formula & symmetry & case & theory & remark & result \\
\hline
Cs$_3$Np$_2$ScSe$_6$ & C2/m, monoclinic & - & r2SCAN+rVV10 & - & valence band effective density of states N$_v$ at room temperature 2.2e+19 cm⁻³; energy offset ΔE to the next same-spin valence band 0.01 eV; magnitude of the VBM offset between spin channels 1.61 eV \\
AlGaNi$_3$Ta & P4mm, tetragonal & - & MS-PBEl & - & mean atomic volume 13 Å³ per atom \\
Au$_5$Ca & F$\bar{4}$3m, cubic & - & r2SCAN & - & 5d orbital population per Au atom (occupied states) 9.8; centroid of the occupied Au 5d PDOS (E$_F$ = 0) -4.61 eV \\
SrTaO2 & C2/m & - & HSE06 & - & E$_{form}$ -1.7 eV atom⁻¹ \\
KLaSe$_4$Si & P2$_1$, monoclinic & - & r2SCAN and r2SCAN+rVV10 & signs depend on the cell's orientation & electrooptic constant r$_{32}$ 1.53 pm/V; electrooptic constant r$_{12}$ 1.28 pm/V; electrooptic constant r$_{22}$ -0.82 pm/V; electrooptic constant r$_{52}$ -0.65 pm/V; electrooptic constant r$_{61}$ 0.63 pm/V; electrooptic constant r$_{43}$ 0.45 pm/V \\
BaGe$_3$O$_{10}$Sc$_2$ & P2$_1$/m, monoclinic & - & r2SCAN & - & ε$_s$ 12 \\
orthorhombic barium metasilicate & - & vacancy on the O sublattice ($\mathrm{V_{O}}$), site 4a at 0.24 0.08 0.9, in the growth that favours it most & r2SCAN with HSE06 band edges & further charges may be stable & energy of formation for net charge +2 with the electron chemical potential at the VBM -6.04 eV; energy of formation for net charge +1 with the electron chemical potential at the VBM -2.00 eV; energy of formation for net charge 0 with the electron chemical potential at the VBM 1.15 eV; energy of formation for net charge -1 with the electron chemical potential at the VBM 7.24 eV; energy of formation for net charge -2 with the electron chemical potential at the VBM 13.98 eV \\
AlCa$_2$O$_6$Sb & P2$_1$/c, monoclinic & - & r2SCAN & - & convex hull distance ΔE$_{hull}$ 0.0 meV/atom; crystal binding energy relative to isolated atoms 5.53 eV atom⁻¹; crystallographic density D$_x$ 4.90 g cm⁻³; E$_{form}$ (SOC) -2.794 eV atom⁻¹ \\
AsMgPSi & Cc, monoclinic & - & r2SCAN & - & Mg root mean square displacement (1D RMSD) at 0 K 0.061 angstrom; Si root mean square displacement (1D RMSD) at 0 K 0.049 angstrom; As root mean square displacement (1D RMSD) at 0 K 0.043 angstrom; P root mean square displacement (1D RMSD) at 0 K 0.050 angstrom \\
LiMnO$_6$Te & P312, trigonal & - & r2SCAN & - & Curie temperature T$_C$ 355 K; T$_{ord}$ (mean field) 444 K; paramagnetic Curie temperature θ$_p$ 444 K; magnon band width 168 meV \\
scandium tantalate (ScTaO$_4$) & Pnc2, orthorhombic & Sc self-interstitial ($\mathrm{Sc_{i}}$) & HSE06 & further charges may be stable & (+2/+3) charge transition level above the VBM 4.45 eV; (+2/+3) charge transition level below the CBM 0.79 eV; (+1/+2) charge transition level above the VBM 4.81 eV; (+1/+2) charge transition level below the CBM 0.43 eV \\
C19H11NO2RuS & P-1 & - & r2SCAN+rVV10 & - & electric field gradient V$_{zz}$ at N -4.27 ×10²¹ V/m²; asymmetry parameter η of the N EFG tensor 0.14; absolute value of eQV_zz/h at the nitrogen nucleus 2.11 MHz; highest ν$_{NQR}$(N) 1.66 MHz; electric field gradient V$_{zz}$ at Ru -17.8 ×10²¹ V/m²; asymmetry parameter η of the Ru EFG tensor 0.07 \\
Na3V(AsO4)(CO3) & P21/m & - & r2SCAN+U & - & electric field gradient V$_{zz}$ at V 2.13 ×10²¹ V/m²; asymmetry parameter η of the V EFG tensor 0.64; absolute value of eQV_zz/h at the vanadium nucleus 2.67 MHz; highest ν$_{NQR}$(V) 0.548 MHz; electric field gradient V$_{zz}$ at C 2.95 ×10²¹ V/m²; asymmetry parameter η of the C EFG tensor 0.09 \\
CsO$_{12}$Se$_2$Ta$_3$ & P$\bar{3}$m1, trigonal & on the r2SCAN structure & r2SCAN0 & - & theoretical minimum direct band gap 5.26 eV \\
AgAlAu$_4$Sc$_2$ & R$\bar{3}$m, rhombohedral & - & r2SCAN & - & electric field gradient V$_{zz}$ at Sc 0.29 ×10²¹ V/m²; asymmetry parameter η of the Sc EFG tensor 0.00; absolute value of eQV_zz/h at the scandium nucleus 1.52 MHz; highest ν$_{NQR}$(Sc) 0.326 MHz; electric field gradient V$_{zz}$ at Ag -1.28 ×10²¹ V/m²; asymmetry parameter η of the Ag EFG tensor 0.00 \\
Al$_3$Ge$_2$Mg$_3$Pt & P$\bar{6}$2m, hexagonal & - & r2SCAN & - & ratio of the second-largest to the largest principal plasma energy 0.71; flat-surface solar absorptance 46 %; light transmittance τ$_v$ of a layer of thickness 10 nm under daylight illumination 14 %; plasmonic quality factor −ε$_1$/ε$_2$ at 532 nm 0.00; reflectance at 532 nm 59 %; polarization-dependent reflectance difference (532 nm) 2 points \\